When orthorhombic BKLi<sub>2</sub>O<sub>3</sub> (Pnma) is calculated with r²SCAN+rVV10, harmonic, at constant volume, the harmonic heat capacity at 298 K by r2SCAN is 116.9 J/(mol K).